DFT results

Formula & Space group & Functional & Width of hyperbolic range [eV] & Mean interband ε2 from 800 to 2500 nm \\
\hline
Al$_{8}$Ag$_{4}$Y & No. 139 & r²SCAN & 0.00 & 52 \\
Mg3NiRh2In3 & P-62m & r²SCAN & 0.00 & 37 \\
Sn$_{2}$Ni$_{4}$LaCa & No. 187 & r²SCAN & 0.00 & 19 \\
Sc$_{4}$NS$_{3}$ & No. 65 & r²SCAN & 0.00 & 26 \\
YZrCu & C2/m & r²SCAN & 0.00 & 44 \\
Ba2Pt3CuZn4 & P-4m2 & r²SCAN & 0.00 & 35 \\
MnCu$_{3}$S$_{4}$ & No. 121 & r²SCAN & 0.00 & 5.2 \\
Ga$_{3}$Zn$_{3}$Ag & No. 176 & r²SCAN & 0.00 & 103 \\
In$_{3}$Ag$_{2}$Mg$_{4}$ & No. 2 & r²SCAN & 0.00 & 55 \\
Pd$_{6}$MgCa$_{5}$ & No. 71 & r²SCAN & 0.00 & 38 \\
Ni$_{4}$Mg$_{2}$La$_{3}$ & No. 12 & r²SCAN & 0.00 & 44 \\
ZnAg$_{2}$Mg$_{6}$ & No. 164 & r²SCAN & 0.00 & 46 \\
Al$_{2}$Ru$_{2}$Mg & No. 127 & r²SCAN & 0.00 & 37 \\
Pd$_{3}$Ca$_{4}$Ge & No. 25 & r²SCAN & 0.06 & 28 \\
AlPd$_{12}$Ti$_{3}$ & No. 123 & r²SCAN & 0.00 & 33 \\
Mo$_{3}$W$_{2}$V$_{3}$ & No. 71 & r²SCAN & 0.00 & 38 \\
IrZn8 & I4/mmm & r²SCAN & 0.00 & 40 \\
TmCu4Al8 & I4/mmm & r²SCAN & 0.00 & 61 \\
LaMgPd2Si2 & P-3m1 & r²SCAN & 0.00 & 24 \\
NbTa$_{5}$ & No. 65 & r²SCAN & 0.00 & 7.3 \\
Sr2NiIr3Sb4 & P-4m2 & r²SCAN & 0.00 & 33 \\
Zn$_{2}$Mg$_{4}$Ba & No. 65 & r²SCAN & 0.00 & 37 \\
La$_{5}$Se$_{5}$S & No. 12 & r²SCAN+rVV10 & 0.00 & 6.5 \\
Zn$_{8}$Au$_{3}$Ca$_{3}$ & No. 71 & r²SCAN & 0.00 & 47 \\